Simulation summary

At the HSE06 level, a Cu-for-Zn substitution neighboring a Ga-for-Zn substitution in wurtzite zinc oxide (remark: shallow levels aren't counted) shows a most positive stable charge state of 1 e and a most negative thermodynamically stable charge state of 0 e.